{"compound": "CoNi5", "space_group": "Cmmm", "method": "DFT-PBEsol", "300 K current-weighted mean free path of conduction electrons [nm]": 71, "current spin polarization (majority spin positive) [%]": 89}
{"compound": "Co5Ni", "space_group": "Amm2", "method": "DFT-PBEsol", "300 K current-weighted mean free path of conduction electrons [nm]": 59, "current spin polarization (majority spin positive) [%]": 91}
{"compound": "Fe3Co4Ge2", "space_group": "P-3m1", "method": "DFT-PBEsol", "300 K current-weighted mean free path of conduction electrons [nm]": 15, "current spin polarization (majority spin positive) [%]": 85}